DFT results

As measured, BaZrO3 (Pm-3m) has an electronic permittivity of 4. barium zirconate (BaZrO3) (I4/mcm) was studied in r2SCAN, where its frequency of the lowest Γ-point optical mode (negative values denote imaginary frequencies) equals 24.80 cm-1, its average high-frequency dielectric constant equals 4.484, its directionally averaged long-wavelength refractive index equals 2.118 and its optical anisotropy Δn (n_e − n_o) equals 0.002.

Within r2SCAN+rVV10, intermetallic SrScBi2 (R-3m) is found to have a L* (CIELAB colour) of 66, a redness (a*) of 2, a b* of 3 and a C* of 4.

the cobalt chromium sulfide Co2CrS4 (Imma) was studied in r2SCAN, where its largest local spin moment inside an integration sphere equals 2.64 Bohr magnetons and its energy change from the most favourable altermagnetic order to the most favourable competing order equals -11 meV per magnetic atom.

Within r2SCAN, intermetallic Sc2MgIn5 (Pbam) is found to have a ħω_p (intraband, unscreened) of 4.68 eV, a minimum unscreened plasma energy over polarizations of 4.40 eV, a lowest-energy plasmon of 12.35 eV, a LSPR quality factor −ε′/ε″ (λ = 633 nm) of 0.46, a percentage of solar radiation absorbed by an opaque slab of 36 % and a luminous transmittance T_lum for a 10 nm thin film of 17 %.

Within r2SCAN+SOC, RaAlH5 (Pna21) is found to have a VB spin splitting of 0.00 meV and a SOC-induced conduction-band spin splitting of 3 meV.

Within r2SCAN+U+rVV10, Ca2YbCu2O4Br2 (I4/mmm) is found to have a density of states at the Fermi level of 0.53 per eV per atom.

Within HSE06, the silver chromium tin sulfide AgCrSnS4 (Imma) is found to have a calculated E_g of 1.39 eV.

Mg6ZnAlSbTe7 (Pma2) was studied in r2SCAN+rVV10, where its mass density equals 4.05 g/cc, its signed distance to the hull of all other phases (positive above) equals 25 meV/atom and its energy of cohesion equals 3.13 eV per atom.

Within r2SCAN, the bismuth palladium oxide BiPd6O8 (Fm-3m) is found to have a 6s-projected electron count per Bi site in the occupied bands of 1.7, an occupied Bi 6s band centre relative to E_F of -9.36 eV, a 6p-projected electron count per Bi site in the occupied bands of 1.2, an occupied Bi 6p band centre relative to E_F of -5.49 eV, a 4d-projected electron count per Pd site in the occupied bands of 8.5 and an occupied Pd 4d band centre relative to E_F of -2.84 eV.

the barium copper plutonium selenide BaCuPuSe4 (P21/m) was studied in r2SCAN+rVV10, where its V/N equals 25.2 Å³ per atom.

Within r2SCAN, SrAu5Al2 (Immm) is found to have a plasma frequency ω_p of 5.53 eV, a Fermi velocity v_F (rms) of 8.58 ×10⁵ m/s, a ρ_0λ product of 14.2 ×10⁻¹⁶ Ω m², a minimum unscreened plasma frequency of 4.69 eV, a max. plasma freq. of 6.10 eV and a ρλ along the most favorable axis of 11.6 ×10⁻¹⁶ Ω m².

CrPSe2S2 (C2/m) (at 600 K) was studied in r2SCAN+rVV10, where its median mean free path of heat carriers equals 39 nm, its median group velocity of heat-carrying phonons equals 2.5 km s⁻¹ and its median relaxation time of heat-carrying phonons equals 15 ps.